DFT results

We ran derived from AMSET without the carriers' screening of phonons (r2SCAN's bands fitted to HSE06's, with spin-orbit coupling), and from the phonons' Boltzmann equation (r2SCAN) on rhombohedral Ca₄O₆Pd (space group R3̄c) and found that its p-type zT_max at 900 K with κ_lat extrapolated from 300 K is 0.085.